Calculated properties

| formula | symmetry | theory | result |
|---|---|---|---|
| NbTi3 | #139 | DFT-PBEsol | volume of the conventional unit cell 134.6 Å³; number of formula units Z 2; volume per atom 16.83 Å³ |
| PbMg2ZnSe4 | #6 | DFT-PBEsol | unit cell volume (8 atoms) 213.0 Å³ |
| Ba2TiNbS6 | #166 | DFT-r2SCAN | volume of the conventional unit cell (hexagonal axes) 1397 Å³; number of atoms in the cell 60; volume per atom 23.28 Å³ |
| YScO3 | P3m1 | MACE-MPA-0 (machine-learned potential) | cell volume V (5 atoms) 63.34 Å³; volume per atom 12.67 Å³ |
| Cs | Im-3m | PET-OMAD-S (machine-learned potential) | unit cell volume 209.0 Å³; number of atoms in the cell 2 |
| Ti3MoNi2 | #123 | DFT-HSE06 | unit cell volume 84.90 Å³; number of formula units Z 1 |
| Ca2BiSbO6 | #146 | r2SCAN+D4 | unit-cell volume (hexagonal axes, 30 atoms) 422.9 Å³ |
| CrFeB2 | #109 | DFT-r2SCAN | unit cell volume (16 atoms) 131.5 Å³ |